Crystal & Space group & Functional & Remark & Result \\
\hline
FeBaSTe & Pmm2 & DFT (PBEsol) & another spin order may be lower & total spin moment 2.80 μB/formula unit \\
Ni₆Mg₂B & Fm-3m & r²SCAN+rVV10 & the magnetic order is undecided & M_tot per f.u. 0.58 μ_B \\
Al₂GaAs₃ & Cc & r²SCAN+rVV10 & - & total spin moment 0.00 μB/formula unit \\
Pd₂KRb₃O₄ & C2 & r2SCAN meta-GGA & - & magnetic moment per formula unit 0.00 μB \\
GaFe₂Mn & Fm-3m & r2SCAN meta-GGA & not the ground state & net moment 7.85 μB/formula unit \\
InHI₂ & Immm & r2SCAN meta-GGA & - & net moment per formula unit 0.00 μB \\
CoNi2B2 & Pnnm & r2SCAN meta-GGA & - & magnetic moment per formula unit 0.00 μB \\
Sn₃PbO₅ & P2₁ & r2SCAN meta-GGA & - & total magnetic moment 0.00 μB/formula unit \\
LiBa2LaBe2(CO3)6 & C2 & r2SCAN meta-GGA & - & magnetic moment per formula unit 0.00 μB \\
FeMg₃O₄ & C2/m & r²SCAN+U & - & net moment per formula unit 0.00 μB \\
GeSb₄Se₈ & F-43m & r²SCAN+rVV10 & - & magnetic moment 0.00 μB/formula unit \\
Ga₃NaP₂S₂ & P-4m2 & r2SCAN meta-GGA & - & magnetic moment 0.00 μB/formula unit \\
Pd₇IrSm₈Sb₁₆ & I-4m2 & r2SCAN meta-GGA & 4f moments left out & total moment μ_tot 0.00 μB per formula unit \\
Ru₂PrGe₂ & I4/mmm & r2SCAN meta-GGA & 4f moments left out & magnetic moment 0.00 μB per formula unit \\
MnLiCs₂S₄ & Fddd & r²SCAN+rVV10 & - & total spin moment 0.00 μB per formula unit \\
NiMn₂ & Pnma & r2SCAN meta-GGA & - & magnetic moment 0.00 μB/formula unit \\